DFT results

## Ca₂MnPoO₆ (space group #11)
r2SCAN+U results
ρ: 5.78 g/cm³
energy relative to the most stable decomposition products: 97 meV/atom
N(E_F): 0.13 per eV per atom

## B2 HfOs(110) surface
r²SCAN results
work function: 4.54 eV

## NaLi3Ba (space group Cm)
r²SCAN results
ρ: 1.77 g/cm³
cohesive energy per atom: 1.54 eV atom⁻¹
N(E_F): 0.733 per eV per atom

## RbAcGeSe₄ (space group #4)
r2SCAN+rVV10 results
net magnetization: 0.00 μB per atom

## KAgSe (space group P4/nmm)
HSE06 results
calculated minimum direct band gap: 1.43 eV

## Ta7O15 (space group I-4m2)
r2SCAN+rVV10 results
mean atomic volume: 12.4 A^3/atom

## zinc-blende CdTe (space group F-43m), +0.75% biaxial strain in the (111) plane
PW91 results
calculated VBM–CBM gap: 0.67 eV
observed: unstrained CdTe (zincblende, F-43m): band gap = 1.43 eV (298 K)

## C49 titanium disilicide (space group #63)
PBE results
net magnetization: 0.00 μB per atom

## In2AlN2As (space group I-4m2)
PET-OMAD-S (machine-learned potential) results
remark: without LO-TO splitting
highest phonon wavenumber at q = 0 (without LO–TO splitting): 552 1/cm

## LuZn (space group Pm-3m)
LDA results
ρ: 10.34 g/cm³
N(E_F): 1.00 per eV per atom

## CeTa₂B₆ (space group #71), no spin
PBE results
heat of formation: -0.59 eV atom⁻¹

## PtRhCu₆ (space group #187)
PBEsol results
bulk elastic modulus: 195 GPa